Computed values

Pd12Cu3Ag [P4/mmm] was studied in r2SCAN meta-GGA, where its cell volume (Z = 1) equals 231.2 Å³.
α-yttrium sulfofluoride was studied in r2SCAN meta-GGA, where its cell volume V (Z = 2) equals 97.38 Å³.
orthorhombic PtIn [Pnma] was studied in r2SCAN meta-GGA, where its cell volume equals 149.0 Å³ and its number of formula units Z equals 4.
Within r2SCAN+rVV10, hexagonal La₃FeBi [P6₃/mmc] is found to have a volume of the conventional unit cell of 284.7 Å³ and a number of formula units Z of 2.
YIn3O6 [P21/c] was studied in r2SCAN meta-GGA, where its unit cell volume equals 1042 Å³ and its number of atoms in the cell equals 80.
orthorhombic AlSiCN [Pmn2₁] was studied in r2SCAN meta-GGA, where its cell volume equals 83.12 Å³, its number of formula units Z equals 2 and its volume per atom equals 10.39 Å³.
Within r2SCAN meta-GGA, CdGaSbS [Pmm2] is found to have a unit-cell volume of 109.4 Å³ and a number of atoms in the cell of 4.
Within r2SCAN meta-GGA, LiBePS4 [I-4] is found to have a volume of the unit cell of 268.7 Å³ and a number of formula units Z of 2.